{"formula": "Mn7Ge", "sg": "Fm-3m", "xc": "DFT (LDA)", "remark": "another spin order may be lower", "net moment m per formula unit [μ_B]": 18.90}
{"formula": "URhPdGaGe", "sg": "P4/nmm", "xc": "DFT-r2SCAN", "remark": "the magnetic order is undecided", "net moment m per formula unit [μ_B]": 2.82}